First-principles data

Calculations on tetragonal TiTaAgAl5 in P4/mmm, tetragonal with SevenNet-l3i5 (machine-learned potential) yield a unit cell volume (8 atoms) of 129.6 Å³.

Calculations on hexagonal HfNbN2 in P6_3/mmc, hexagonal with r²SCAN yield a volume of the conventional unit cell (Z = 2) of 89.28 Å³.

With r²SCAN, we obtain for Mg2NbO2F3 in Imm2 a conventional cell volume of 349.4 Å³ and a number of formula units Z of 4.

Calculations on tetragonal Na2LaYS4 in I-4m2, tetragonal with GGA-PBEsol yield a volume of the conventional unit cell (Z = 2) of 371.8 Å³.

With r²SCAN, we obtain for Heusler Rh2CuSn in Fm-3m, cubic a cell volume (16 atoms) of 233.4 Å³.

With EAM (force field), we obtain for monoclinic Ta2W4Mo in Cm, monoclinic a unit cell volume of 228.9 Å³, a number of formula units Z of 2 and a volume per atom of 16.35 Å³.

With GGA-PBEsol, we obtain for monoclinic HgSn3SbP in P2_1/m, monoclinic a unit cell volume (12 atoms) of 316.1 Å³.

Calculations on mitrofanovite Pt3Te4 in R-3m, rhombohedral with GGA-PBEsol yield a unit cell volume (hexagonal axes) of 485.9 Å³ and a number of atoms in the cell of 21.

With r²SCAN, we obtain for orthorhombic Ge5SiC4 in Imm2, orthorhombic a volume of the conventional unit cell (20 atoms) of 277.2 Å³.

With r²SCAN, we obtain for HfZrZn2 in P4/mmm a conventional cell volume of 71.94 Å³ and a number of formula units Z of 1.

With r2SCAN+rVV10, we obtain for monoclinic Tl2ThCl6 in C2/c, monoclinic a unit cell volume of 987.8 Å³, a number of formula units Z of 4 and a volume per atom of 27.44 Å³.

Calculations on rhombohedral potassium niobium oxide with r²SCAN yield a conventional cell volume (hexagonal axes, 15 atoms) of 195.2 Å³ and a volume per atom of 13.01 Å³.